Calculated properties

hexagonal close-packed rubidium | PBE | unit-cell volume: 182.4 Å³ | number of atoms in the cell: 2
La5Rh3 intermetallic (I-4) | r2SCAN | unit-cell volume (Z = 16): 3645 Å³
Y3Sc6Tl2PbC3 (C2/m) | r2SCAN | volume of the unit cell (30 atoms): 612.9 Å³
potassium molybdenum chloride (KMoCl6) (R-3) | LDA | unit cell volume (hexagonal axes, Z = 3): 600.9 Å³
CrCu5 intermetallic (Cmmm) | r2SCAN | volume of the conventional unit cell: 145.2 Å³ | number of formula units Z: 2
Cu2PtNi intermetallic (Cmmm) | PET-OMat-S (machine-learned potential) | unit cell volume: 101.3 Å³ | number of atoms in the cell: 8 | volume per atom: 12.67 Å³
cesium indium antimonide (CsInSb4) (I-4m2) | r2SCAN | unit-cell volume (12 atoms): 448.6 Å³
fluorite-type mercuric fluoride | r2SCAN | volume of the unit cell (12 atoms): 171.1 Å³